Co$_3$CuSe$_4$S$_4$ in C2/m
functional: r2SCAN
unit cell volume: 411.1 Å³
number of formula units Z: 2